DFT results

| Compound | Space group | Method | Result |
|---|---|---|---|
| Ca-Ni-In compound CaNiIn2 | Cmcm | r²SCAN+rVV10 | volume of the unit cell (Z = 4) 335.5 Å³ |
| BaAlGeBi | I4/mmm | DFT-PBE | volume of the unit cell 474.6 Å³; number of formula units Z 4; volume per atom 29.66 Å³ |
| barium palladium phosphide (BaPd2P2) | I4/mmm | DFT-r2SCAN | volume of the unit cell 210.5 Å³; number of atoms in the cell 10 |
| Ba3NiRu2Ir3Sb6 | F222 | DFT-r2SCAN | volume of the unit cell 1493 Å³; number of formula units Z 4 |
| ordered InSe0.875S0.125 | Pm | rev-vdW-DF2 | volume of the unit cell 471.3 Å³; number of atoms in the cell 16 |
| C7H4I2O | P21 | r²SCAN+D3(BJ) | volume of the unit cell 416.9 Å³; number of atoms in the cell 28 |
| Sr2CaMg3 | P4/mmm | MACE-MPA-0 (machine-learned potential) | volume of the unit cell 208.4 Å³; number of atoms in the cell 6 |
| cadmium telluride | - | DFT-r2SCAN | volume of the unit cell 281.5 Å³; number of formula units Z 4 |
| SbP5 | Cm | PET-OMAD-S (machine-learned potential) | volume of the unit cell (Z = 2) 235.1 Å³; volume per atom 19.59 Å³ |
| gallium manganese tungsten oxide (Ga2MnWO8) | Cmmm | MACE-MPA-0 (machine-learned potential) | volume of the unit cell (Z = 2) 256.3 Å³; volume per atom 10.68 Å³ |
| Ba4P2S | Fd-3m | DFT-PBEsol | volume of the unit cell 2271 Å³; number of formula units Z 8 |
| Li-Ir-Ga compound Li2IrGa | F-43m | PET-OMAD-S (machine-learned potential) | volume of the unit cell 207.1 Å³; number of atoms in the cell 16; volume per atom 12.94 Å³ |
| cobalt thiocyanate | C2/m | DFT-r2SCAN | volume of the unit cell (14 atoms) 238.6 Å³; volume per atom 17.04 Å³ |
| Ga3AlP2N2 | Pmm2 | PET-OMat-S (machine-learned potential) | volume of the unit cell 125.9 Å³; number of atoms in the cell 8; volume per atom 15.74 Å³ |
| ScNiZn | Pnma | DFT-r2SCAN | volume of the unit cell 183.2 Å³; number of formula units Z 4; volume per atom 15.27 Å³ |
| Zn2SnPbAs2Sb2 | C2 | DFT (LDA) | volume of the unit cell 448.8 Å³; number of formula units Z 2 |
| copper indium gallium sulfide (Cu2InGaS4) | I-4 | SevenNet-l3i5 (machine-learned potential) | volume of the unit cell 326.0 Å³; number of formula units Z 2 |
| eta-AuSn4 | Ccce | revTPSS | volume of the unit cell 495.0 Å³; number of atoms in the cell 20 |
| copper iodide (CuI3) | P2/c | r²SCAN+rVV10 | volume of the unit cell 272.6 Å³; number of atoms in the cell 8; volume per atom 34.07 Å³ |
| magnesium cobalt phosphide (MgCoP) | Pnma | DFT-r2SCAN | volume of the unit cell 155.8 Å³; number of atoms in the cell 12 |
| F | Cmce | HSE06+D3 | volume of the unit cell (8 atoms) 124.7 Å³ |
| scandium gallium nitride (Sc2GaN3) | Pmmm | DFT-HSE06 | volume of the unit cell (Z = 2) 128.7 Å³ |
| Pd-Zn-Al compound Pd2ZnAl | P4/mmm | DFT-HSE06 | volume of the unit cell 56.86 Å³; number of atoms in the cell 4 |
| PbCu2O2 | I41/amd | TM | volume of the unit cell 292.3 Å³; number of atoms in the cell 20; volume per atom 14.62 Å³ |